First-principles data

Q: What does DFT (r2SCAN) give for Y2NiRu3 (R-3m)?
A: The resistivity rise at 300 K is 0.36 % per K, the resistivity at 77 K is 6.3 μΩ cm, the resistivity of 8nm wire along best of three axes at 300 K is 41 μΩ cm, the current weighted mean free path at 300 K is 6.8 nm, the Drude lifetime at 300 K is 11 fs and the electronic thermal conductivity by Wiedemann Franz at 300 K is 20 W/(m K).

Q: What does PBEsol+SOC give for B2 W0.5Mo0.5?
A: The resistivity rise at 300 K is 0.38 % per K, the resistivity at 77 K is 0.77 μΩ cm, the resistivity of 8nm wire along best of three axes at 300 K is 16 μΩ cm, the current weighted mean free path at 300 K is 14 nm, the Drude lifetime at 300 K is 14 fs and the electronic thermal conductivity by Wiedemann Franz at 300 K is 110 W/(m K).

Q: What does PBEsol+SOC give for TiP-type HfP?
A: The resistivity rise at 300 K is 0.38 % per K, the resistivity at 77 K is 4.1 μΩ cm, the resistivity of 8nm wire along best of three axes at 300 K is 48 μΩ cm, the current weighted mean free path at 300 K is 12 nm, the Drude lifetime at 300 K is 21 fs and the electronic thermal conductivity by Wiedemann Franz at 300 K is 27 W/(m K).

Q: What does PBEsol+SOC give for Ir2ZnAl (P4/mmm)?
A: The resistivity rise at 300 K is 0.36 % per K, the resistivity at 77 K is 0.75 μΩ cm, the resistivity of 8nm wire along best of three axes at 300 K is 16 μΩ cm, the current weighted mean free path at 300 K is 28 nm, the Drude lifetime at 300 K is 29 fs and the electronic thermal conductivity by Wiedemann Franz at 300 K is 170 W/(m K).